First-principles data

With WC, we obtain for CaCuF6 [C2/m, No. 12] (remark: doubtful: the run may have ended in a false, metastable or unconverged electronic or spin state) a magnetic moment per formula unit of 0.00 μB.
With HSE06, we obtain for BeMgS2 [I-42d, No. 122] a magnetic moment of 0.00 μB per formula unit.
Calculations on CoCu3Zr4 [Pmm2, No. 25] with r²SCAN yield a total magnetic moment of 0.00 μB/formula unit.
Calculations on AgAl5S8 [F-43m, No. 216] with r²SCAN yield a net magnetic moment of 0.00 μB per formula unit.
Calculations on O5SeTi [P2_1/c, No. 14] with r²SCAN yield a magnetic moment of 0.00 μB per formula unit.
With r²SCAN, we obtain for Sc6Os6Ga17 [Fm-3m] a total spin moment per formula unit of 0.00 μB.
With r2SCAN+U+rVV10, we obtain for Cl6PbTl2V [P-1, No. 2] a net magnetic moment of 0.00 μB per formula unit.
With r²SCAN, we obtain for Mg12S11Te [Pmmm, No. 47] a total magnetic moment of 0.00 μB per formula unit.
Calculations on Co2NiPd2 [R3m, No. 160] with HSE12s (remark: doubtful: the run may have ended in a false, metastable or unconverged electronic or spin state; another spin order may be lower) yield a net magnetic moment of 5.96 μB/formula unit.
Calculations on vacancy-ordered double perovskite Br6K2Pt with PBE yield a total magnetic moment of 0.00 μB/formula unit.
Calculations on BiNaTe2 [R-3m, No. 166] with r²SCAN yield a total magnetic moment per formula unit of 0.00 μB.
With r²SCAN, we obtain for Ca5Sn3Zn [P6_3/mcm, No. 193] a magnetic moment per formula unit of 0.00 μB.